Calculated properties

## cubic perovskite BaVO3
r²SCAN+U results
E_f: -2.86 eV per atom

## NaAsS2 in P2_1/c, No. 14, electrons as charge carriers
HSE06 + SOC results
largest ratio of power factor to scattering time at 300 K with a thermopower of at least 100 μV/K in magnitude: 6.0 ×10¹⁰ W/(m K² s)

## Nb3VB7 in Cmcm, No. 63
DFT (r2SCAN) results
N_4d(EF) of Nb in states/(eV·Nb atom): 0.50
N_3d(EF) of V in states/(eV·V atom): 0.68
N_2p(EF) of B in states/(eV·B atom): 0.059

## RbMoBr3Cl3 in Cm, No. 8
r²SCAN+U+rVV10 results
E_f: -1.06 eV per atom

## V4SnC2Se in P-6m2
DFT-PBEsol results
density of states N(E) averaged over approximately EF ± 0.2 eV: 0.734 states/eV per atom

## BaEu2PtO5 in P-4b2
DFT (r2SCAN) results
Fermi-level density of states: 0.55 per eV per atom

## YZr2Al6 in P6/mmm, No. 191
HISS results
volume per atom: 18.6 Å³/atom

## Hf2ON2 in P1, No. 1
DFT (r2SCAN) results
n-type DOS effective mass: 0.70 m_0
effective density of states in the conduction band at 300 K: 1.5e+19 per cm³
energy offset of the second conduction band from the first: 0.60 eV
valence-band hole effective mass: 1.6 m_0
hole density-of-states effective mass: 2.1 m_0
effective density of states in the valence band at 300 K: 7.4e+19 per cm³

## Au2CuSn in R3m, No. 160
DFT (LDA) results
density of states N(E) averaged over approximately EF ± 0.2 eV: 0.348 states/eV per atom
mean Fermi velocity ⟨vF⟩: 9.511 10⁵ m/s

## Bi2TiO5 in Cmc2_1, No. 36, hole-type charge carriers
r²SCAN + SOC results
thermoelectric power at 600 K and a carrier density of 1e+18 cm⁻³: 750 μV K⁻¹
thermoelectric power at 600 K and a carrier density of 1e+19 cm⁻³: 552 μV K⁻¹
thermoelectric power at 600 K and a carrier density of 1e+20 cm⁻³: 357 μV K⁻¹
thermoelectric power at 600 K and a carrier density of 1e+21 cm⁻³: 180 μV K⁻¹

## high-temperature barium germanate
DFT (r2SCAN) results
slope of Eg(T) at 300 K from lattice expansion alone: -0.14 meV/K
thermal-expansion term of the zero-point band-gap renormalisation: -20 meV
thermal expansion contribution to the band gap renormalization at 300 K (including zero-point expansion): -50 meV

## Sn4CdSe2Te3 in R3m, No. 160
GW (G0W0@r²SCAN) results
calculated Eg^dir: 0.353 eV

## FrVTe2 in C2/c, No. 15, Cs(Fr) defect, with 25% cesium
DFT-PBEsol results
remark: doubtful: the moment doesn't fit the electron count, so bands are partly filled on this k-mesh
density of states N(E) averaged over approximately EF ± 0.4 eV: 0.715 states/eV per atom
DOS spin polarization near EF: 0.03 %
total spin moment ms of the cell: 2.104 Bohr magnetons
largest single-site spin moment (m_max): 0.780 Bohr magnetons

## In7GaSe4S4 in P3m1, No. 156, +1.5% [0001] uniaxial strain
HSE06+D3 results
calculated band-gap energy: 1.55 eV

## lanthanum rhodate (LaRhO3) in Pnma, No. 62
DD-r²SCANH with spin-orbit coupling results
calculated band-gap energy: 1.74 eV
experimental value: band gap = 1.6 eV (perovskite, approximate value)

## HfSnO4 in Pmmm, La substituting for Hf (site 2 of 2), 1 in 4
DFT-PBEsol results
calculated maximum gap around the Fermi energy: 1.621 eV
calculated E_gap (HOMO-LUMO): 0.000 eV

## TlSb2O6 in P-31m, No. 162
r²SCAN+rVV10 results
calculated band-gap energy: 0.00 eV

## SrLaN2 in C2/m, No. 12
DFT (r2SCAN) results
C11: 122 GPa
C12: 27.0 GPa
C13: 25.2 GPa
C22: 120 GPa
C23: 35.9 GPa
C33: 93.9 GPa

## Zr2V4Co3C3 in C2/c, No. 15
DFT (r2SCAN) results
maximum local spin magnetic moment μ_spin within a sphere: 1.71 Bohr magnetons
relative energy of the lowest-lying non-altermagnetic spin structure (lowest altermagnet taken as zero): -4.8 meV per magnetic atom

## TiGeSi in Fdd2
DFT (r2SCAN) results
magnetic moment: 0.00 μB per atom

## γ-indium(III) selenide(10-10) surface, terminated by Se over In2Se3, from the bulk band edges
hybrid DFT (HSE06) results
surface IP: 6.31 eV

## Li4Cd2Sn in R-3m, No. 166
DFT (r2SCAN) results
calculated band-gap energy: 0.00 eV

## YZnGa in P6_3/mmc, No. 194
DFT (r2SCAN) results
real part of the dielectric constant at a wavelength of 633 nm: -4.8
imaginary dielectric function ε2(633 nm): 12

## Ba2CuZnSn2 in P-6m2, No. 187
DFT-PBEsol results
E_f: -0.46 eV per atom

## ScPd7Te2 in I4/mmm, No. 139
DFT (r2SCAN) results
ε2 at 3 eV excluding the intraband (Drude) term: 12
ε2 at 5 eV excluding the intraband (Drude) term: 6.6

## Ti5Pt6Zn in Immm
DFT (r2SCAN) results
E_f: -0.94 eV per atom

## Ti4AsPN2 in P-6m2, No. 187
DFT (r2SCAN) results
EFG tensor eigenvalue Vzz for N: -0.14 ×10²¹ V/m²
η of the EFG at N: 0.00
magnitude of CQ(N): 0.071 MHz
max. NQR freq. (N): 0.053 MHz

## α-vanadium pentoxide, Ti(V) defect, under the most favorable growth conditions for the defect
r²SCAN+rVV10 with HSE06 band edges results
energy of formation for net charge +2 with the electron chemical potential at the VBM: -0.86 eV
energy of formation for net charge 0 with the electron chemical potential at the VBM: 2.10 eV
energy of formation for net charge -1 with the electron chemical potential at the VBM: 3.46 eV

## luzonite-type In0.75Ga0.25As in P-43m, No. 215, 300 K
r²SCAN+rVV10 results
median heat-carrier MFP: 280 nm
median group velocity of heat-carrying phonons: 2.2 km/s
median phonon lifetime (heat-carrying modes): 120 ps

## SrSn2Te3 in P-3m1, No. 164
rev-vdW-DF2 results
me*: 0.17 m_0

## Sc2Ga in P6_3/mmc, No. 194, spin-unpolarized
DFT (r2SCAN) results
E_f: -0.53 eV per atom

## Cr2Co3Ir3 in Pm, No. 6
DFT (r2SCAN) results
per-atom electron population of the occupied Cr(3d) states: 5.0
centroid of the occupied Cr 3d PDOS (EF = 0): -2.64 eV
per-atom electron population of the occupied Co(3d) states: 7.7
centroid of the occupied Co 3d PDOS (EF = 0): -2.86 eV
per-atom electron population of the occupied Ir(5d) states: 8.0
centroid of the occupied Ir 5d PDOS (EF = 0): -3.77 eV